According to r²SCAN+rVV10, cubic perovskite Cl3RbSr has a ΔE_hull of 96 meV atom⁻¹, an atomization energy per atom of 3.94 eV atom⁻¹ and a density ρ of 2.63 g cm⁻³. According to DFT-r2SCAN, FeGaIrTi (F-43m) has a ΔE_hull of 46 meV atom⁻¹, an atomization energy per atom of 5.43 eV atom⁻¹, a density ρ of 11.43 g cm⁻³ and an energy of formation including the spin-orbit interaction of -0.596 eV atom⁻¹. According to DFT-r2SCAN, GaMnRhTa (F-43m) has a ΔE_hull of 89 meV atom⁻¹, an atomization energy per atom of 5.26 eV atom⁻¹, a density ρ of 12.22 g cm⁻³ and an energy of formation including the spin-orbit interaction of -0.397 eV atom⁻¹. At the r²SCAN+rVV10 level, As2Ba2Ca (P21/c) shows a ΔE_hull of 4 meV atom⁻¹, an atomization energy per atom of 3.94 eV atom⁻¹ and a density ρ of 4.39 g cm⁻³. According to DFT-r2SCAN, AlClH4Na2O4 (P4/nmm) has a ΔE_hull of 6 meV atom⁻¹, an atomization energy per atom of 4.13 eV atom⁻¹ and a density ρ of 2.08 g cm⁻³. According to DFT-r2SCAN, F8K2Sn (C2/m) has a ΔE_hull of 22 meV atom⁻¹, an atomization energy per atom of 3.52 eV atom⁻¹, a density ρ of 3.05 g cm⁻³ and an energy of formation including the spin-orbit interaction of -2.430 eV atom⁻¹. At the DFT-r2SCAN level, CuO6PoSr2 (I4/m) shows a ΔE_hull of 36 meV atom⁻¹, an atomization energy per atom of 4.48 eV atom⁻¹, a density ρ of 6.82 g cm⁻³ and an energy of formation including the spin-orbit interaction of -1.735 eV atom⁻¹. At the r²SCAN+rVV10 level, CaCsGaS3 (Cmcm) shows a ΔE_hull of 59 meV atom⁻¹, an atomization energy per atom of 4.17 eV atom⁻¹ and a density ρ of 3.38 g cm⁻³. According to DFT-r2SCAN, K2W2O7 (P21/c) has a ΔE_hull of 0.0 meV atom⁻¹, an atomization energy per atom of 5.81 eV atom⁻¹, a density ρ of 5.78 g cm⁻³ and an energy of formation including the spin-orbit interaction of -2.385 eV atom⁻¹. According to r²SCAN+rVV10, C10H24Mn2O14 (P-1) has a ΔE_hull of 67 meV atom⁻¹, an atomization energy per atom of 4.47 eV atom⁻¹ and a density ρ of 1.85 g cm⁻³. At the r²SCAN+rVV10 level, K2LaNpTe4 (P2/m) shows a ΔE_hull of 0.0 meV atom⁻¹, an atomization energy per atom of 4.21 eV atom⁻¹, a density ρ of 5.32 g cm⁻³ and an energy of formation including the spin-orbit interaction of -1.557 eV atom⁻¹. According to r²SCAN+U, LiNa3NiO6Te (C2) has a ΔE_hull of 22 meV atom⁻¹, a density ρ of 4.52 g cm⁻³ and an energy of formation including the spin-orbit interaction of -1.729 eV atom⁻¹. At the r²SCAN+U level, ClF2Pu (Cmcm) shows a ΔE_hull of 9 meV atom⁻¹ and a density ρ of 7.48 g cm⁻³. According to r²SCAN+rVV10, I5In2Sc (Cm) has a ΔE_hull of 99 meV atom⁻¹, an atomization energy per atom of 2.98 eV atom⁻¹, a density ρ of 4.58 g cm⁻³ and an energy of formation including the spin-orbit interaction of -0.864 eV atom⁻¹. According to r²SCAN+rVV10, BaLaCuTeSe2 (Cmcm) has a ΔE_hull of 27 meV atom⁻¹, an atomization energy per atom of 4.82 eV atom⁻¹, a density ρ of 5.70 g cm⁻³ and an energy of formation including the spin-orbit interaction of -1.733 eV atom⁻¹. At the DFT-r2SCAN level, BrO4WY (C2/m) shows a ΔE_hull of 5 meV atom⁻¹, an atomization energy per atom of 6.28 eV atom⁻¹, a density ρ of 5.52 g cm⁻³ and an energy of formation including the spin-orbit interaction of -2.732 eV atom⁻¹. At the DFT-r2SCAN level, In3IrNa3O8 (R-3m) shows a ΔE_hull of 36 meV atom⁻¹, an atomization energy per atom of 4.34 eV atom⁻¹, a density ρ of 6.27 g cm⁻³ and an energy of formation including the spin-orbit interaction of -1.667 eV atom⁻¹. At the DFT-r2SCAN level, CaSnTeO6 (P-31c) shows a ΔE_hull of 0.0 meV atom⁻¹, an atomization energy per atom of 4.69 eV atom⁻¹, a density ρ of 5.25 g cm⁻³ and an energy of formation including the spin-orbit interaction of -1.940 eV atom⁻¹. According to DFT-r2SCAN, Rb2YCu3F12 (C2) has a ΔE_hull of 58 meV atom⁻¹, an atomization energy per atom of 4.20 eV atom⁻¹ and a density ρ of 4.02 g cm⁻³. At the r²SCAN+U level, Mg2MnO8P2 (P21/c) shows a ΔE_hull of 4 meV atom⁻¹ and a density ρ of 2.96 g cm⁻³. According to r²SCAN+rVV10, C14H11FN2O3 (Cc) has a ΔE_hull of 335 meV atom⁻¹, an atomization energy per atom of 5.11 eV atom⁻¹ and a density ρ of 1.60 g cm⁻³. According to DFT-r2SCAN, CCsN4O2 (P-1) has a ΔE_hull of 674 meV atom⁻¹, an atomization energy per atom of 4.32 eV atom⁻¹ and a density ρ of 3.16 g cm⁻³. According to r²SCAN+rVV10, CsI2Tl (P4/mmm) has a ΔE_hull of 20 meV atom⁻¹, an atomization energy per atom of 2.75 eV atom⁻¹, a density ρ of 5.93 g cm⁻³ and an energy of formation including the spin-orbit interaction of -1.192 eV atom⁻¹. According to r²SCAN+rVV10, Au2F6Pd (P-1) has a ΔE_hull of 50 meV atom⁻¹, an atomization energy per atom of 3.07 eV atom⁻¹, a density ρ of 8.12 g cm⁻³ and an energy of formation including the spin-orbit interaction of -1.149 eV atom⁻¹.